Computed values

Crystal & Symmetry & Functional & Remark & Result \\
\hline
hexagonal indium(I) sulfide & P6_3/mmc, hexagonal & LDA & - & unit cell volume 145.2 Å³; number of atoms in the cell 6; volume per atom 24.20 Å³ \\
monoclinic Pd2GaAl & P2_1, monoclinic & r²SCAN & - & unit cell volume 232.8 Å³; number of formula units Z 4 \\
monoclinic BaCu2SiTe3Se & Cm, monoclinic & PBEsol & - & unit cell volume (Z = 2) 426.0 Å³ \\
monoclinic Ga5AlP5As & Cm, monoclinic & MACE-MPA-0 (machine-learned potential) & - & unit cell volume (24 atoms) 509.3 Å³ \\
tetragonal Al3Ge2 & P4/mbm, tetragonal & r²SCAN & - & unit cell volume (10 atoms) 174.6 Å³ \\
rhombohedral InGeTe2 & R-3m, rhombohedral & vdW-DF & - & unit cell volume (hexagonal axes, 12 atoms) 386.9 Å³; volume per atom 32.25 Å³ \\
tetragonal TiPd2 & I4/mmm, tetragonal & PBEsol & - & unit cell volume (Z = 2) 89.46 Å³ \\
high quartz (silica) & - & PET-OMat-S (machine-learned potential) & - & unit cell volume 126.2 Å³; number of formula units Z 3 \\
half-Heusler YPdSb & F-43m & r²SCAN & - & unit cell volume (12 atoms) 284.5 Å³ \\
hexagonal TbPtP & P-6m2, hexagonal & r²SCAN & - & unit cell volume (3 atoms) 57.24 Å³; volume per atom 19.08 Å³ \\
tetragonal KAuC2 & P4/mmm, tetragonal & optPBE-vdW & - & unit cell volume (Z = 1) 95.37 Å³; volume per atom 23.84 Å³ \\
monoclinic KBa5BiZn3Ge5O21 & P2_1, monoclinic & r²SCAN & - & unit cell volume 1194 Å³; number of formula units Z 2 \\
monoclinic BaIn2Sn & P2_1/m, monoclinic & r²SCAN & - & unit cell volume 264.7 Å³; number of formula units Z 2 \\
tetragonal CaZnSi & P4/nmm, tetragonal & r²SCAN & - & unit cell volume 122.3 Å³; number of atoms in the cell 6 \\
rock-salt hafnium carbide & - & r²SCAN & - & unit cell volume (8 atoms) 99.52 Å³ \\
tetragonal Ge2Sn & I4_1/amd, tetragonal & PET-OMat-S (machine-learned potential) & - & unit cell volume (Z = 4) 336.3 Å³; volume per atom 28.03 Å³ \\
triclinic In18TiMo2O36 & P1, triclinic & r²SCAN & - & unit cell volume 702.8 Å³; number of formula units Z 1 \\
tetragonal ZrCu2Si2 & P4/nmm, tetragonal & r²SCAN & - & unit cell volume 143.2 Å³; number of formula units Z 2 \\
tetragonal Na5SrCaP3 & I-4m2, tetragonal & PET-OMat-S+D3(BJ) (machine-learned potential) & - & unit cell volume (Z = 2) 489.5 Å³; volume per atom 24.48 Å³ \\
tetragonal indium monoxide & I4/mmm, tetragonal & SevenNet-l3i5 (machine-learned potential) & - & unit cell volume (8 atoms) 153.9 Å³ \\
trigonal CV2 & P-3m1, trigonal & MS0 & - & unit cell volume 32.12 Å³; number of formula units Z 1; volume per atom 10.71 Å³ \\
trigonal CrTa2S6 & P-31m, trigonal & r²SCAN+rVV10 & - & unit cell volume 174.8 Å³; number of atoms in the cell 9; volume per atom 19.42 Å³ \\
tetragonal LiCo2SbSe4 & I-42m, tetragonal & PBEsol & - & unit cell volume (16 atoms) 349.5 Å³ \\
monoclinic Pt3Ni2 & C2/m, monoclinic & HISS & doubtful & unit cell volume 141.0 Å³; number of atoms in the cell 10 \\